First-principles data

- trigonal CoAs2O6 (P-31m), at 600 K: r²SCAN+U frequency below which phonons contribute 50% of κL 107 1/cm, frequency below which phonons contribute 90% of κL 367 1/cm
- orthorhombic AlOCl (Pca21): r²SCAN+rVV10 (remark: without LO-TO splitting) highest Γ-point phonon frequency 780 1/cm
- LaCoZnGa2 (P4/mmm): DFT-r2SCAN elastic stiffness constant C11 218 GPa, elastic stiffness constant C12 23.7 GPa, elastic stiffness constant C13 22.0 GPa, elastic stiffness constant C33 218 GPa, elastic stiffness constant C44 31.8 GPa, elastic stiffness constant C66 27.1 GPa
- rhombohedral Cd7S5Se2 (R3m): PET-OMAD-S (machine-learned potential) cell volume per atom 25.7 A^3/atom
- Mg3Ag3Zn2 (Immm), (010) surface, 11.2 Å film: DFT-PBEsol specific surface energy 0.91 J m-2
- γ-MoNi3, -2.4% biaxial strain in the (010) plane: DFT-HSE06 DOS within ~0.2 eV of EF 0.504 states/eV per atom, strain energy Es 20.19 meV atom⁻¹, mean in-plane stress σ∥ (positive = tensile) -12.13 GPa
- hexagonal Dy3BeCrS7 (P63): r²SCAN and HSE06 elastic stiffness constant C11 111 GPa, elastic stiffness constant C12 27.4 GPa, elastic stiffness constant C13 40.6 GPa, elastic stiffness constant C33 128 GPa, elastic stiffness constant C44 46.7 GPa
- Sc2ZrSnN (P4/mmm): DFT-r2SCAN DOS(EF) (with SOC) 0.83 per eV per atom
- orthorhombic LaCuSnS3 (Pnma): DFT-r2SCAN La 5d orbital occupancy per atom 1.8, La 4f orbital occupancy per atom 0.2, occupied La 4f band center relative to the valence band maximum -1.92 eV, Cu 3d orbital occupancy per atom 9.7, occupied Cu 3d band center relative to the valence band maximum -2.11 eV, Sn 5s orbital occupancy per atom 1.9
- Mn2FeNi9 (P-3m1): optB88-vdW (remark: doubtful: it includes the strain energy of another functional's geometry) E_f -0.10 eV/atom
- rhombohedral Bi6VO12 (R-3): DFT-r2SCAN computed energy gap including spin-orbit interaction 0.00 eV
- orthorhombic CaPd5Ga2 (Immm): DFT-r2SCAN ħω_p (intraband, unscreened) 4.59 eV, lowest bare plasma energy over all polarisations 3.59 eV, localised surface plasmon Q factor (−ε1/ε2) for 633 nm light 0.18, solar absorptance αs (opaque) 38 %, visible light transmission (VLT) through a 10 nm film 22 %, hyperbolic bandwidth 0.00 eV